r2SCAN meta-GGA run on Nb2GaC MAX phase [P63/mmc] finished: resistivity at 300 K (a) = 19 μΩ cm, resistivity at 300 K (c) = 52 μΩ cm
PBEsol + SOC run on BaPt3Cu2 [P6/mmm] finished: resistivity at 300 K (a) = 34 μΩ cm, resistivity at 300 K (c) = 28 μΩ cm
PBEsol + SOC run on ThRu [Cmcm] finished: resistivity at 300 K (a) = 26 μΩ cm, resistivity at 300 K (b) = 87 μΩ cm, resistivity at 300 K (c) = 25 μΩ cm
r2SCAN meta-GGA run on Ca3Ni6PdB2 [R-3m] finished: resistivity at 300 K (a) = 28 μΩ cm, resistivity at 300 K (c) = 11 μΩ cm